Within r2SCAN, TiMoB3 (Cmcm) is found to have a field gradient Vzz (Ti) of 1.04 ×10²¹ V/m², a field gradient's asymmetry (Ti) of 0.19, a quadrupole coupling size (Ti) of 6.20 MHz, a highest NQR line (Ti) of 1.32 MHz, a field gradient Vzz (Mo) of 3.40 ×10²¹ V/m² and a field gradient's asymmetry (Mo) of 0.23.
La6SbAs2P3 (C2/m) was studied in r²SCAN+rVV10, where its field gradient Vzz (Sb) equals 1.08 ×10²¹ V/m², its field gradient's asymmetry (Sb) equals 0.45, its quadrupole coupling size (Sb) equals 14.2 MHz, its highest NQR line (Sb) equals 4.12 MHz, its field gradient Vzz (As) equals 0.38 ×10²¹ V/m² and its field gradient's asymmetry (As) equals 0.15.
YZr2Ni9 (P4/mmm) was studied in r2SCAN, where its field gradient Vzz (Y) equals -0.97 ×10²¹ V/m², its field gradient's asymmetry (Y) equals 0.00, its field gradient Vzz (Zr) equals 0.12 ×10²¹ V/m², its field gradient's asymmetry (Zr) equals 0.00, its quadrupole coupling size (Zr) equals 0.515 MHz and its highest NQR line (Zr) equals 0.155 MHz.
PuBrF6 (C2/m) was studied in r²SCAN+rVV10, where its field gradient Vzz (Br) equals 170 ×10²¹ V/m², its field gradient's asymmetry (Br) equals 0.05, its quadrupole coupling size (Br) equals 1271 MHz and its highest NQR line (Br) equals 636 MHz.
Within r²SCAN+rVV10, Ba2ZnN (Pnma) is found to have a field gradient Vzz (Zn) of -16.0 ×10²¹ V/m², a field gradient's asymmetry (Zn) of 0.00, a quadrupole coupling size (Zn) of 47.2 MHz, a highest NQR line (Zn) of 14.2 MHz, a field gradient Vzz (N) of -1.38 ×10²¹ V/m² and a field gradient's asymmetry (N) of 0.93.
TlLaSnBr6 (P-31c) was studied in r²SCAN+rVV10, where its field gradient Vzz (Tl) equals 2.60 ×10²¹ V/m², its field gradient's asymmetry (Tl) equals 0.00, its field gradient Vzz (La) equals 1.74 ×10²¹ V/m², its field gradient's asymmetry (La) equals 0.00, its quadrupole coupling size (La) equals 8.68 MHz and its highest NQR line (La) equals 1.86 MHz.
Within r²SCAN+rVV10, TlIn2Br3 (P21/m) is found to have a field gradient Vzz (Tl) of 3.59 ×10²¹ V/m² and a field gradient's asymmetry (Tl) of 0.22.
Within r2SCAN, TiV3Ge2C2 (P3m1) is found to have a field gradient Vzz (Ti) of 1.79 ×10²¹ V/m², a field gradient's asymmetry (Ti) of 0.00, a quadrupole coupling size (Ti) of 10.7 MHz and a highest NQR line (Ti) of 2.29 MHz.
Within r2SCAN, La2PdAu3Si4 (P-4m2) is found to have a field gradient Vzz (La) of 3.08 ×10²¹ V/m², a field gradient's asymmetry (La) of 0.36, a quadrupole coupling size (La) of 15.3 MHz, a highest NQR line (La) of 3.24 MHz, a field gradient Vzz (Pd) of -3.51 ×10²¹ V/m² and a field gradient's asymmetry (Pd) of 0.00.
Ba4OF6 (P63mc) was studied in r2SCAN, where its field gradient Vzz (O) equals 0.91 ×10²¹ V/m², its field gradient's asymmetry (O) equals 0.00, its quadrupole coupling size (O) equals 0.563 MHz and its highest NQR line (O) equals 0.169 MHz.
Within r2SCAN, MoPt2Si3 (Pmc21) is found to have a field gradient Vzz (Mo) of -3.49 ×10²¹ V/m², a field gradient's asymmetry (Mo) of 0.51, a quadrupole coupling size (Mo) of 1.86 MHz and a highest NQR line (Mo) of 0.533 MHz.
MgMn4O8 (P-1) was studied in r²SCAN+U, where its field gradient Vzz (Mg) equals -1.06 ×10²¹ V/m², its field gradient's asymmetry (Mg) equals 0.99, its quadrupole coupling size (Mg) equals 5.09 MHz and its highest NQR line (Mg) equals 1.35 MHz.
RuSbTe (Pmn21) was studied in r2SCAN, where its field gradient Vzz (Ru) equals 7.65 ×10²¹ V/m², its field gradient's asymmetry (Ru) equals 0.65, its quadrupole coupling size (Ru) equals 85.1 MHz, its highest NQR line (Ru) equals 23.9 MHz, its field gradient Vzz (Sb) equals -29.5 ×10²¹ V/m² and its field gradient's asymmetry (Sb) equals 0.72.
Within r2SCAN, CsNaNbF6 (P-31c) is found to have a field gradient Vzz (F) of 4.65 ×10²¹ V/m² and a field gradient's asymmetry (F) of 0.71.
Within r2SCAN, Ag3IO6 (C2/m) is found to have a field gradient Vzz (I) of -11.3 ×10²¹ V/m², a field gradient's asymmetry (I) of 0.06, a quadrupole coupling size (I) of 189 MHz and a highest NQR line (I) of 56.5 MHz.
Gd6H2C3O (C2/m) was studied in r2SCAN, where its field gradient Vzz (H) equals -0.05 ×10²¹ V/m², its field gradient's asymmetry (H) equals 0.86, its quadrupole coupling size (H) equals 0.0037 MHz, its highest NQR line (H) equals 0.0036 MHz, its field gradient Vzz (O) equals -1.12 ×10²¹ V/m² and its field gradient's asymmetry (O) equals 0.17.